| Compound | Space group | Method | Result |
|---|---|---|---|
| cubic LaAcRh₄ | F-43m | r²SCAN | nearest neighbours (Rh–Rh) 2.72 Å; nearest neighbours (Ac–Rh) 3.20 Å; nearest neighbours (La–Rh) 3.20 Å |
| triclinic C₁₃H₁₉N₅O₃ | P-1 | r²SCAN+rVV10 | nearest neighbours (H–N) 1.03 Å; nearest neighbours (C–H) 1.08 Å; nearest neighbours (C–O) 1.22 Å; nearest neighbours (C–N) 1.31 Å |
| monoclinic Cu₈Zn₂Al | C2/m | r²SCAN | nearest neighbours (Cu–Zn) 2.52 Å; nearest neighbours (Cu–Cu) 2.54 Å; nearest neighbours (Cu–Al) 2.55 Å |
| Rb4K3O2I3 | Immm | r²SCAN+rVV10 | nearest neighbours (K–O) 2.64 Å; nearest neighbours (Rb–O) 2.68 Å; nearest neighbours (Rb–I) 3.71 Å |
| orthorhombic K₃BiP₂S₈ | P2₁2₁2₁ | r²SCAN+rVV10 | nearest neighbours (P–S) 1.99 Å; nearest neighbours (Bi–S) 2.70 Å; nearest neighbours (K–S) 3.05 Å |
| CaPtInSn | C2/m | r²SCAN | nearest neighbours (Pt–Sn) 2.75 Å; nearest neighbours (Pt–In) 2.78 Å; nearest neighbours (Ca–Pt) 3.03 Å |
| orthorhombic BaLa₃Mg₄ | Pmmm | r²SCAN | nearest neighbours (La–Mg) 3.39 Å; nearest neighbours (Ba–Mg) 3.52 Å |
| orthorhombic La₂Mg₄RhPd | Amm2 | r²SCAN | nearest neighbours (La–Rh) 2.68 Å; nearest neighbours (Mg–Rh) 2.75 Å; nearest neighbours (Mg–Pd) 2.82 Å; nearest neighbours (La–Pd) 2.91 Å |
| rhombohedral BaCaSe₂ | R3m | r²SCAN+rVV10 | nearest neighbours (Ca–Se) 2.99 Å; nearest neighbours (Ba–Se) 3.24 Å |
| orthorhombic Y₆Fe₂Zn | Immm | r²SCAN | nearest neighbours (Fe–Fe) 2.19 Å; nearest neighbours (Y–Fe) 2.85 Å; nearest neighbours (Y–Zn) 3.04 Å |
| monoclinic La₃Cu₂Ge₄ | C2/m | r²SCAN | nearest neighbours (Cu–Ge) 2.38 Å; nearest neighbours (La–Cu) 3.17 Å; nearest neighbours (La–Ge) 3.22 Å |
| Ba2ThTiS6 | C2/m | r²SCAN+rVV10 | nearest neighbours (Ti–S) 2.43 Å; nearest neighbours (Th–S) 2.72 Å; nearest neighbours (Ba–S) 3.15 Å |
| tetragonal La₂MgRh₃Sb₄ | P-4m2 | r²SCAN | nearest neighbours (Rh–Sb) 2.61 Å; nearest neighbours (Mg–Sb) 2.77 Å; nearest neighbours (La–Sb) 3.46 Å |
| La2Pt4InGe3 | P-4m2 | r²SCAN | nearest neighbours (Pt–Ge) 2.46 Å; nearest neighbours (Pt–In) 2.65 Å; nearest neighbours (La–Pt) 3.34 Å |
| orthorhombic ScAuGaAl | Pmmm | r²SCAN | nearest neighbours (Au–Al) 2.87 Å; nearest neighbours (Sc–Ga) 2.87 Å |
| monoclinic LiPaBr₆ | C2 | r²SCAN+rVV10 | nearest neighbours (Li–Br) 2.67 Å; nearest neighbours (Pa–Br) 2.69 Å |
| monoclinic ZrMnP | P2₁/m | r²SCAN | nearest neighbours (Mn–P) 2.39 Å; nearest neighbours (Zr–P) 2.68 Å |
| Sc4CSb2N | P-3m1 | r²SCAN | nearest neighbours (Sc–N) 2.28 Å; nearest neighbours (Sc–C) 2.29 Å; nearest neighbours (Sc–Sb) 3.01 Å |
| orthorhombic La₃CoTe | Pnma | r²SCAN+rVV10 | nearest neighbours (La–Co) 2.28 Å; nearest neighbours (La–Te) 3.35 Å |
| rhombohedral Y₂ZnSe | R-3m | r²SCAN | nearest neighbours (Y–Se) 2.89 Å; nearest neighbours (Y–Zn) 2.95 Å |
| monoclinic MnFe | Cm | r²SCAN | nearest neighbours (Fe–Fe) 2.44 Å; nearest neighbours (Mn–Mn) 2.53 Å |
| monoclinic CuAg₅Ga₄ | C2/m | r²SCAN | nearest neighbours (Cu–Ga) 2.48 Å; nearest neighbours (Ag–Ga) 2.63 Å; nearest neighbours (Ga–Ga) 2.65 Å |
| triclinic C₁₄H₁₃Cl₂NO₄ | P-1 | r²SCAN+rVV10 | nearest neighbours (H–O) 0.99 Å; nearest neighbours (H–N) 1.02 Å; nearest neighbours (C–H) 1.08 Å; nearest neighbours (C–O) 1.21 Å; nearest neighbours (C–C) 1.33 Å; nearest neighbours (C–N) 1.46 Å |
| tetragonal Np₂Ni₂In | P4/mbm | r²SCAN | nearest neighbours (Ni–Ni) 2.57 Å; nearest neighbours (Np–Ni) 2.81 Å; nearest neighbours (Ni–In) 2.93 Å |
| tetragonal La₂Ir₄Ge₃P | P-4m2 | r²SCAN | nearest neighbours (Ir–Ge) 2.43 Å; nearest neighbours (Ir–P) 2.43 Å; nearest neighbours (La–Ge) 3.20 Å |
| rhombohedral CoFe₃Cr₂(PO₄)₆ | R3 | r²SCAN+U | nearest neighbours (P–O) 1.51 Å; nearest neighbours (Co–O) 1.89 Å; nearest neighbours (Fe–O) 1.90 Å; nearest neighbours (Cr–O) 2.03 Å |
| monoclinic Na₃PaHf₂S₆ | C2/m | r²SCAN | nearest neighbours (Hf–S) 2.60 Å; nearest neighbours (Pa–S) 2.73 Å; nearest neighbours (Na–S) 2.77 Å |
| monoclinic K₄Be₃O₅ | C2/c | r²SCAN | nearest neighbours (Be–O) 1.52 Å; nearest neighbours (K–O) 2.57 Å |
| monoclinic Li₂Ag₃OsO₆ | C2/m | r²SCAN | nearest neighbours (Os–O) 1.88 Å; nearest neighbours (Ag–O) 2.07 Å; nearest neighbours (Li–O) 2.07 Å |
| Cd4SiSe6 | Cc | r²SCAN+rVV10 | nearest neighbours (Si–Se) 2.25 Å; nearest neighbours (Cd–Se) 2.64 Å |
| Zr7S12 | P-1 | r²SCAN | nearest neighbours (Zr–S) 2.49 Å |
| tetragonal YTi₄Ru₅ | P4/mmm | r²SCAN | nearest neighbours (Ti–Ru) 2.60 Å; nearest neighbours (Y–Ru) 2.95 Å |